DFT results

PBEsol gives Ti₂FeCo (P4/mmm, tetragonal) a C12 of 140.6 GPa, a C13 of 146.3 GPa, a C33 of 230.7 GPa, a C44 of 68.31 GPa, a maximum spin magnetic moment on a single atom of 0.578 μB and a magnetocrystalline anisotropy energy (MAE, easy axis positive) of 0.002 meV per atom.
PBEsol gives Co₂AuIn (P4/mmm, tetragonal) a C12 of 112.2 GPa, a C13 of 160.6 GPa, a C33 of 173.2 GPa, a C44 of 112.5 GPa, a maximum spin magnetic moment on a single atom of 1.063 μB and a Poisson's ratio from the Hill-averaged bulk and shear moduli of 0.351.